Task: estimate the r²SCAN+rVV10 result for tetragonal Cs2PaI2Cl4 (space group I4/mmm, tetragonal).
Answer: other spins edge below the valence band top 2.13 eV and other spins edge above the conduction band bottom 0.47 eV

Task: estimate the r²SCAN+U result for NiNb2O6 (space group P-1).
Answer: other spins edge below the valence band top 0.17 eV and other spins edge above the conduction band bottom 0.16 eV